- baddeleyite (ZrO₂), H–H defect pair (Hᵢ–Hᵢ): HSE06 (remark: shallow levels aren't counted) maximum stable defect charge q 2 e, most negative stable charge state -2 e